With r2SCAN+U, we obtain for ScUO4 (P21/c) an electron effective mass m* of 2.80 m_e.
With DFT-r2SCAN, we obtain for KSeO2F (P21/m) (remark: without LO-TO splitting) an ω_max(Γ) of 907 cm-1.
With DFT-r2SCAN, we obtain for AlAu4Ba2Ge3 (P-4m2) a bulk modulus of 73 GPa.
With DFT-HSE06, we obtain for the Al(La)–N(O) complex in hexagonal La2O3 (remark: Al_La–N_O(+5) may not be converged) a transition level ε(5+/4+) measured from the VBM of 1.37 eV and a transition level ε(5+/4+) measured down from the CBM of 3.93 eV.
Calculations on a crystalline TaZrC2 gate on amorphous ZrO2, interfacial oxygen 2 nm⁻² with DFT-r2SCAN (remark: a learned potential made the glass; this method failed its lab check) yield an effective work function (EWF) of 4.681 eV.
With DFT-r2SCAN, we obtain for Al5Mg3Sr4 (P63/mmc) a reflectivity (450 nm) of 61 %, a reflectivity (550 nm) of 64 %, a reflectivity (633 nm) of 63 % and a reflectivity (650 nm) of 63 %.
With DFT-HSE06, we obtain for Tl2LaAcS4 (P2/m) a density of 6.146 g cm⁻³, a mean NN distance of 3.024 Å, a unit-cell parameter a of 7.534 Å, a unit-cell parameter b of 4.348 Å, a c lattice constant of 7.858 Å and a conventional unit-cell parameter β of 108.6 degrees.
With r2SCAN + spin-orbit coupling, we obtain for TiSc2Ag2S6 (P-31m) (remark: The undoped crystal's own electrons and holes change the coefficient by 10 μV/K or more up to 10¹⁸ per cm³ at 600 K and up to 10¹⁹ at 900 K, and the second set's often at heavier doping and lower temperature too. Those values hang on the gap, and on giving electrons and holes the same relaxation time. r2SCAN usually makes a gap too narrow. HSE06 gives these bands a gap of 1.23 eV) an intrinsic a-axis conductivity per unit relaxation time (σ_a/τ) at T = 600 K of 0.017 ×10¹⁸ per Ω m s, an intrinsic a-axis conductivity per unit relaxation time (σ_a/τ) at T = 900 K of 0.29 ×10¹⁸ per Ω m s, a ratio of c-axis electrical conductivity to relaxation time at 600 K without doping of 0.016 ×10¹⁸ per Ω m s and a ratio of c-axis electrical conductivity to relaxation time at 900 K without doping of 0.32 ×10¹⁸ per Ω m s.
With r2SCAN+rVV10, we obtain for In2Se3-oct/GeS bilayer (remark: unreliable, as it has next to no gap) an interlayer binding energy of 16.06 meV/Å^2, an interlayer distance of 3.241 Å and an interfacial dipole step ΔV of 0.246 eV.
With DFT-r2SCAN, we obtain for SrPt2In3 (Cmcm) a g(E_F) of 0.36 per eV per atom.
Calculations on RbTlIBr (P4/mmm) with r2SCAN+rVV10 yield a modulus of the bromine nuclear quadrupole coupling e²Qq/h of 47.3 MHz and a max. NQR freq. (Br) of 23.7 MHz.
With DFT-HSE06, we obtain for Ni3(PO4)2·8H2O (C2/m) a calculated E_g (direct) of 5.64 eV.
Calculations on β-cristobalite SiO2 (I-42d) (+2% uniaxial strain along [100]) with DFT-r2SCAN yield a lowest zone-centre optic mode frequency (negative when imaginary) of 118.8 cm-1.
With r2SCAN+rVV10, we obtain for C14H32Gd2O28 (P-1) a mean Gd spin magnetic moment including the spin polarization it induces of 7 μB.
With DFT-r2SCAN, we obtain for Sc12TiAl3 (P4/mmm) a number of electrons outside the atoms per formula unit of 0.80.
Calculations on Mn3La2Sb3O14 (C2/m) with r2SCAN+U yield a net spin moment μ_S from a spin-orbit calculation of 4.00 μB per formula unit.
Calculations on Zr3N4 (R-3m) with DFT-r2SCAN yield a constant-volume specific heat capacity at 298 K of 0.398 kJ/(kg K).
With r2SCAN+rVV10, we obtain for ZnRuBa2N (P4/mmm) a principal EFG component V_zz at the Ba site of -22.8 ×10²¹ V/m², a η of the EFG at Ba of 0.01, a modulus of the barium nuclear quadrupole coupling e²Qq/h of 130 MHz, a max. NQR freq. (Ba) of 65.2 MHz, a principal EFG component V_zz at the Ru site of -22.1 ×10²¹ V/m² and a η of the EFG at Ru of 0.00.
With DFT-HSE06, we obtain for RuK2ONI5 (Pnma) a calculated E_g (direct) of 2.23 eV, a calculated band gap in the presence of spin-orbit coupling of 2.02 eV and a calculated smallest direct gap including spin–orbit coupling (SOC) of 2.08 eV.
Calculations on In2TeSe4 (I4/m) (at 600 K) with r2SCAN+rVV10 yield a lattice thermal conductivity along the a axis within a single 100 nm grain of 1.0 W/(m·K), a κ_L along b in a single 100 nm grain of 1.0 W/(m·K) and a c-axis κ_ph within one 100 nm crystallite of 1.4 W/(m·K).
With r2SCAN+U, we obtain for Mn4B2S6O25 (P-3) a mean Bader effective charge Q_B of Mn of 1.65 e, a mean Bader effective charge Q_B of B of 2.47 e, a mean Bader effective charge Q_B of S of 4.12 e and a mean Bader effective charge Q_B of O of -1.45 e.
Calculations on Al6Cu4Sr (P-6m2) with DFT-r2SCAN yield a G of 57.7 GPa, an elastic modulus (E) of 144 GPa, a Poisson ratio (ν) of 0.25, a density of 4.76 g cm⁻³, a B of 95.6 GPa and a universal anisotropy index (5G_V/G_R + K_V/K_R − 6) of 0.18.
Calculations on La2Ni2Te (P-6m2) with r2SCAN+rVV10 yield a calculated band gap in the presence of spin-orbit coupling of 0.00 eV.
With r2SCAN+rVV10, we obtain for CoLa3Sb (Pm-3m) a wavelength of the reflectance dip of 630 nm and a R_min at the reflectivity dip of 38 %.